DFT results

r2SCAN+rVV10 run on LiI·H₂O (Pmma) finished: field gradient Vzz (Li) = -0.22 ×10²¹ V/m², field gradient's asymmetry (Li) = 0.02, quadrupole coupling size (Li) = 0.216 MHz, highest NQR line (Li) = 0.108 MHz, field gradient Vzz (O) = -14.0 ×10²¹ V/m², field gradient's asymmetry (O) = 0.76
r2SCAN+U run on Pb₂NiNpO₈ (Cmmm) finished: field gradient Vzz (Pb) = 21.4 ×10²¹ V/m², field gradient's asymmetry (Pb) = 0.66, field gradient Vzz (Ni) = 1.95 ×10²¹ V/m², field gradient's asymmetry (Ni) = 0.87, quadrupole coupling size (Ni) = 7.66 MHz, highest NQR line (Ni) = 4.29 MHz
r2SCAN meta-GGA run on SrCoNiGe₂ (I4̄m2) finished: field gradient Vzz (Ge) = 9.99 ×10²¹ V/m², field gradient's asymmetry (Ge) = 0.11, quadrupole coupling size (Ge) = 47.3 MHz, highest NQR line (Ge) = 7.88 MHz
r2SCAN meta-GGA run on Ni₂Pd₅Al (Pbam) finished: field gradient Vzz (Ni) = -5.72 ×10²¹ V/m², field gradient's asymmetry (Ni) = 0.03, quadrupole coupling size (Ni) = 22.4 MHz, highest NQR line (Ni) = 11.2 MHz, field gradient Vzz (Al) = 1.39 ×10²¹ V/m², field gradient's asymmetry (Al) = 0.64
r2SCAN+U+rVV10 run on V₃SBr₄Cl₃ (Cm) finished: field gradient Vzz (S) = 0.91 ×10²¹ V/m², field gradient's asymmetry (S) = 0.12, quadrupole coupling size (S) = 1.52 MHz, highest NQR line (S) = 0.762 MHz
r2SCAN meta-GGA run on Zr₆Zn₂₃ (Fm3̄m) finished: field gradient Vzz (Zr) = 3.83 ×10²¹ V/m², field gradient's asymmetry (Zr) = 0.00, quadrupole coupling size (Zr) = 16.3 MHz, highest NQR line (Zr) = 4.88 MHz
r2SCAN meta-GGA run on CsLi2(SH)3 (P21/m) finished: field gradient Vzz (Cs) = 3.77 ×10²¹ V/m², field gradient's asymmetry (Cs) = 0.74, quadrupole coupling size (Cs) = 0.312 MHz, highest NQR line (Cs) = 0.063 MHz, field gradient Vzz (Li) = 0.056 ×10²¹ V/m², field gradient's asymmetry (Li) = 0.98
r2SCAN meta-GGA run on ZnInP (R3̄m) finished: field gradient Vzz (Zn) = 2.14 ×10²¹ V/m², field gradient's asymmetry (Zn) = 0.00, quadrupole coupling size (Zn) = 6.31 MHz, highest NQR line (Zn) = 1.89 MHz, field gradient Vzz (In) = -2.41 ×10²¹ V/m², field gradient's asymmetry (In) = 0.00